DFT results

At the MACE-MPA-0 (machine-learned potential) level, VRuFe4 [F-43m] shows a conventional cell volume (24 atoms) of 290.0 Å³.